Calculated properties

Crystal, Space group, Method, Result
Ca3Ti2O7, Imm2, r²SCAN, hole mass along the b-axis 1.1 m_e; hole effective mass along [001] 2.1 m_e; hole effective mass along the a axis 2.6 m_e
GeO2 (germania), "Pbcn, #60", r²SCAN, hole mass along the b-axis 1.1 m_e; hole effective mass along the a axis 7.7 m_e; hole effective mass along [001] 9.9 m_e
CuMgPu2O8, "Cmmm, #65", r²SCAN, hole effective mass along [001] 0.85 m_e; hole effective mass along the a axis 9.5 m_e; hole mass along the b-axis 10 m_e
CaAg2SnBr6, "R-3, #148", r²SCAN+rVV10, basal-plane hole effective mass 2.4 m_e; hole effective mass along [001] 3.1 m_e
KNdTe4, "P4/nbm, #125", r²SCAN+rVV10, basal-plane hole effective mass 0.26 m_e; hole effective mass along [001] 15 m_e
C9H8N2S5, "P-1, #2", r²SCAN+rVV10, hole effective mass along [101] 3.7 m_e; hole effective mass at 9° from [10−1] 8.8 m_e
beta-silicon nitride, -, r²SCAN, basal-plane hole effective mass 0.91 m_e; hole effective mass along [001] 1.9 m_e
Tb3YS6, "R-3, #148", r²SCAN+rVV10, basal-plane hole effective mass 1.0 m_e; hole effective mass along [001] 2.0 m_e
BiScSe3, "P2_1/m, #11", r²SCAN+rVV10, effective mass of holes along c* 0.29 m_e; hole mass along the b-axis 0.97 m_e; hole effective mass along the a axis 1.1 m_e
K2NbCl6, P4/mnc, r²SCAN+rVV10, basal-plane hole effective mass 3.6 m_e; hole effective mass along [001] 1.9 m_e
Mg30MnVO32, "P4/mmm, #123", r²SCAN+U, hole effective mass along [001] 20 m_e
Ni2MnO2(BO3), Pbam, r²SCAN+U, hole effective mass along [001] 3.0 m_e; hole mass along the b-axis 7.1 m_e
InAsF6, "R-3, #148", r²SCAN, basal-plane hole effective mass 5.0 m_e; hole effective mass along [001] 5.3 m_e
Cs3AlAs2, "P2_1/c, #14", r²SCAN+rVV10, hole effective mass along [001] 4.7 m_e; hole mass along the b-axis 5.3 m_e
K2CuPu3O12, "C2/m, #12", r²SCAN, hole effective mass along the a axis 0.93 m_e; hole mass along the b-axis 2.4 m_e
GaAlBr4, "Pnna, #52", r²SCAN+rVV10, hole effective mass along [001] 2.6 m_e; hole effective mass along the a axis 3.3 m_e; hole mass along the b-axis 6.0 m_e
GeV2Br6, "C2/m, #12", r²SCAN+U+rVV10, valence-band hole effective mass at an angle of 17° to the reciprocal axis c* 2.6 m_e; hole mass along the b-axis 3.1 m_e; hole mass 17° off the a-axis 7.3 m_e
Cr2(NH3)6(NH2)3I3, P63/mmc, r²SCAN+rVV10, hole effective mass along [001] 20 m_e
Nb3SI4Br3, "P3m1, #156", r²SCAN+rVV10, basal-plane hole effective mass 5.9 m_e; hole effective mass along [001] 9.3 m_e
Fr2RbH3, "I4/mmm, #139", r²SCAN+rVV10, basal-plane hole effective mass 0.62 m_e; hole effective mass along [001] 1.5 m_e
Mg2ZnCrN4, "I-42m, #121", r²SCAN, basal-plane hole effective mass 1.1 m_e; hole effective mass along [001] 6.3 m_e
PbPdTeO6, P-31c, r²SCAN, basal-plane hole effective mass 1.3 m_e; hole effective mass along [001] 0.79 m_e
KTi2Cl6, C2/m, r²SCAN+U+rVV10, hole mass along the b-axis 3.2 m_e; hole mass 3° off the a-axis 7.0 m_e
Ca2PaScBi4, "P2/m, #10", r²SCAN+rVV10, hole effective mass at 5° from [101] 0.59 m_e; hole mass along the b-axis 0.64 m_e; hole effective mass at 6° from [10−1] 1.7 m_e